monoclinic C$_{22}$H$_{10}$F$_{6}$ (P2$_{1}$/c) by HSE06 => calculated E$_{g}$ (direct) 3.11 eV, calculated band gap in the presence of spin-orbit coupling 3.11 eV
LiCaTa2O4F (P-6c2) by HSE06 => calculated E$_{g}$ (direct) 2.64 eV
monoclinic ZnScMo$_{3}$O$_{8}$ (Cc) by r2SCAN+U => calculated E$_{g}$ (direct) 1.50 eV
triclinic C$_{12}$H$_{11}$N$_{3}$O$_{2}$ (P-1) by HSE06 => calculated E$_{g}$ (direct) 3.63 eV, calculated band gap in the presence of spin-orbit coupling 3.61 eV
orthorhombic Cs$_{2}$KInAs$_{2}$ (Ibam) by HSE06 => calculated E$_{g}$ (direct) 1.55 eV, calculated band gap in the presence of spin-orbit coupling 1.42 eV
benitoite-type BaTiSi$_{3}$O$_{9}$ by SCAN => calculated E$_{g}$ (direct) 3.73 eV
rhombohedral RbHf$_{2}$(PO$_{4}$)$_{3}$ (R-3c) by HSE06 => calculated E$_{g}$ (direct) 7.09 eV, calculated band gap in the presence of spin-orbit coupling 7.04 eV, calculated minimum direct band gap with spin-orbit coupling 7.06 eV
K2PbCrCl6 (P-1) by HSE06 => calculated E$_{g}$ (direct) 2.79 eV, calculated band gap in the presence of spin-orbit coupling 2.71 eV
cubic OsTeS (P2$_{1}$3) by HSE06 => calculated E$_{g}$ (direct) 1.10 eV, calculated band gap in the presence of spin-orbit coupling 0.61 eV
rhombohedral perovskite CsGeBr$_{3}$ by BEEF-vdW => calculated E$_{g}$ (direct) 1.81 eV
monoclinic CaFeZrNbO$_{7}$ (C2/c) by HSE06 => calculated E$_{g}$ (direct) 3.54 eV
CsGeBr2F (Cm) by r2SCAN+rVV10 => calculated E$_{g}$ (direct) 2.15 eV
AuF (Pnma) by HSE06 => calculated E$_{g}$ (direct) 0.50 eV, calculated band gap in the presence of spin-orbit coupling 0.29 eV, calculated minimum direct band gap with spin-orbit coupling 0.57 eV
cubic LiCrO$_{2}$ (Fd-3m) by HSE06 => calculated E$_{g}$ (direct) 4.96 eV
rhombohedral NiOsF$_{6}$ (R-3) by HSE06 => calculated E$_{g}$ (direct) 2.26 eV
tetragonal BaCaBiH (P4/nmm) by HSE06 => calculated E$_{g}$ (direct) 1.55 eV, calculated band gap in the presence of spin-orbit coupling 1.01 eV, calculated minimum direct band gap with spin-orbit coupling 1.06 eV